| compound | space group | system | functional | remark | result |
|---|---|---|---|---|---|
| sodium silver oxide NaAgO₂ | Cmcm, No. 63 | - | G0W0+BSE | - | exciton binding energy (lowest direct state) 1.380 eV; optical gap (lowest bright exciton) 2.689 eV |
| hafnium zirconium nitride HfZr₄N₆ | Cmcm, No. 63 | - | r²SCAN, for its lowest face | - | surface energy 1.38 J/m^2; Φ 4.00 eV |
| ZrGeTe₃Se | Cmc2₁, No. 36 | - | r²SCAN + spin-orbit coupling | The undoped crystal's own electrons and holes change the coefficient by 10 μV/K or more up to 10¹⁸ per cm³ at 600 K and up to 10¹⁹ at 900 K, and the second set's often at heavier doping and lower temperature too. Those values hang on the gap, and on giving electrons and holes the same relaxation time. r2SCAN usually makes a gap too narrow. HSE06 gives these bands a gap of 0.84 eV | intrinsic thermopower at room temperature -42 uV/K; intrinsic thermopower at 600 K -29 uV/K; intrinsic thermopower at 900 K -7 uV/K |
| barium silver silicide BaAg₂Si₂ | I4/mmm, No. 139 | +2% equibiaxial strain in (110), other strain components zero | PET-OMat-S (machine-learned potential) | - | lowest optical phonon frequency at Γ (imaginary shown as negative) 62.41 cm^-1 |